Q: What does r²SCAN+rVV10 give for the (1 1 0) face of tellurium dioxide (C2/c) (O-terminated, with Te beneath)?
A: The outer atoms move out from slab middle (O) is 0.06 Å.

Q: What does PBE0 give for the (Ga_Hf–Si_Hf) defect complex in ordered Hf0.5Zr0.5O2 (Pc) (ordered alloy) (remark: the host may rearrange around Ga_Hf–Si_Hf(+1); the host may rearrange around Ga_Hf–Si_Hf(+2))?
A: The transition level above valence band (+2/+1) is 0.91 eV.

Task: estimate the r2SCAN result for Ca2Pt3CuGa4 (P-4m2).
Answer: states at the Fermi level 0.46 per eV per atom

Q: What does r²SCAN+rVV10 give for the titanium disulfide–1L-MoSSe (Se side down) interface?
A: The unrelaxed work of separation is 0.293 J/m², the spacing is 3.37 Å, the work function of the contact is 5.95 eV and the change of vacuum level on adding the sheet is 0.188 eV.

Task: estimate the PBEsol result for Nb2Ni7 (C2/m) (sheared by +3% between the [100] and [010] axes).
Answer: density of states within about 0.2 eV of the Fermi level 0.764 states/eV per atom, energy relative to the unstrained cell 3.922 meV/atom and shear stress 3.556 GPa

Q: What does r2SCAN give for amorphous Ta2O5 (remark: a learned potential made the glass)?
A: The static dielectric constant is 22.49 and the electronic dielectric constant is 4.44.

Task: estimate the PET-OMat-S (machine-learned potential) result for In_i (q = 0) in SrIn5 (F-43m) (24-atom cell, In-rich growth conditions).
Answer: formation energy 0.2 eV

Q: What does r2SCAN give for Ti4NiRh3 (P4/mmm)?
A: The unscreened plasma energy of free electrons is 4.81 eV, the lowest plasmon is 11.87 eV, the sunlight absorbed by an opaque piece is 42 %, the daylight through a 10 nm film is 31 %, the width of hyperbolic range is 0.00 eV and the mean interband ε2 from 800 to 2500 nm is 33.

Task: estimate the r²SCAN+U result for Bi3MnO6 (Cmc21).
Answer: Curie temperature 15 K, mean field temperature 30 K, Curie Weiss temperature 30 K, magnon bandwidth 7.2 meV, spin wave stiffness 9.6 meV Å² and exchange stiffness 0.10 pJ/m

Task: estimate the r²SCAN+rVV10 result for 1T-tantalum carbosulfide (P-3m1).
Answer: unscreened plasma energy of free electrons 4.13 eV, least unscreened plasma energy over polarisations 1.03 eV, lowest plasmon 1.91 eV, width of clear window above plasmon 0.00 eV, sunlight absorbed by an opaque piece 51 % and daylight through a 10 nm film 59 %

Task: estimate the r²SCAN + SOC result for p-type conduction in ordered PtSe0.25S0.75 (P-4m2) (remark: The undoped crystal's own electrons and holes change the coefficient by 10 μV/K or more up to 10¹⁸ per cm³ at 600 K and up to 10¹⁹ at 900 K, and the second set's often at heavier doping and lower temperature too. Those values hang on the gap, and on giving electrons and holes the same relaxation time. r2SCAN usually makes a gap too narrow. HSE06 gives these bands a gap of 1.44 eV).
Answer: highest power factor over relaxation time (with a coefficient of at least 100 microvolt per K, 300 K) 20 ×10¹⁰ W/(m K² s)

Task: estimate the r2SCAN result for KScP2O7 (P21/c).
Answer: bulk over shear modulus 1.37, longitudinal sound speed 5.65 km/s, transverse sound speed 3.44 km/s, mean sound speed 3.80 km/s, Debye temperature 467 K and minimum lattice thermal conductivity 1.2 W/(m K)

Task: estimate the r2SCAN result for Ca3Ir4Si4 (I-43m).
Answer: field gradient Vzz (Ca) -6.92 ×10²¹ V/m², field gradient's asymmetry (Ca) 0.00, quadrupole coupling size (Ca) 6.82 MHz, highest NQR line (Ca) 1.46 MHz, field gradient Vzz (Si) -5.50 ×10²¹ V/m² and field gradient's asymmetry (Si) 0.00

Q: What does r2SCAN give for Nb6WIn (Pm-3)?
A: The states at the Fermi level is 0.63 per eV per atom.

Q: What does r2SCAN give for Dy3GaO6 (Cmc21)?
A: The formation energy is -3.5 eV/atom.

Task: estimate the r2SCAN result for Li5ReO5 (C2/m).
Answer: electron mass (at 8° from c) 0.79 m_e, electron mass (at 8° from the normal to the bc plane) 1.9 m_e and electron mass (along b) 4.0 m_e